Computed values

Within r2SCAN+rVV10, orthorhombic MnNbTe2 (space group No. 64) is found to have a layer work function of 4.47 eV, a layer net moment of 2.74 μB per formula unit, a layer thickness between outermost nuclei of 4.87 Å, a layer spacing in the crystal of 7.44 Å and a shortest contact between layers of 4.01 Å.